Task: estimate the r2SCAN result for TmSbO$_{4}$ (space group P-1).
Answer: volume of the conventional unit cell (Z = 4) 291.1 Å³

Task: estimate the r²SCAN+U result for PuCu$_{2}$Ba$_{3}$O$_{9}$ (space group C2/m).
Answer: cell volume (Z = 2) 417.6 Å³ and volume per atom 13.92 Å³

Task: estimate the PBEsol result for MnAgK$_{2}$F$_{6}$ (space group Fm-3m).
Answer: unit cell volume (Z = 4) 611.8 Å³ and volume per atom 15.29 Å³

Q: What does r2SCAN give for Ga$_{7}$Fe$_{16}$Sc$_{6}$As (space group Fm-3m)?
A: The unit cell volume is 1778 Å³ and the number of formula units Z is 4.

Task: estimate the r2SCAN result for GeSi$_{2}$C$_{2}$Sn (space group Imm2).
Answer: unit cell volume 177.1 Å³ and number of formula units Z 2

Q: What does r2SCAN give for TaIrO$_{4}$ (space group I4$_{1}$md)?
A: The volume of the conventional unit cell (24 atoms) is 272.4 Å³.

Task: estimate the r²SCAN+rVV10 result for SiSSe (space group Ima2).
Answer: unit-cell volume 316.3 Å³ and number of atoms in the cell 12

Q: What does rVV10 give for SnGaTe (space group C2/m)?
A: The unit-cell volume is 404.9 Å³ and the number of atoms in the cell is 12.